| Formula | Symmetry | Case | Method | Calculated E_gap [eV] |
|---|---|---|---|---|
| Cu2Cd0.333Zn0.667GeSe4 | I-42m | random alloy | hybrid DFT (HSE06) | 0.83 |
| BaAs2F8 | C2/m, monoclinic | - | HSE06+D3 | 6.19 |
| Cu3Ga2Cr12Se24 | I-4m2, tetragonal | - | DFT (r2SCAN) | 0.00 |
| Cs2K4Fe2O5 | C2/m, monoclinic | - | hybrid DFT (HSE06) | 2.92 |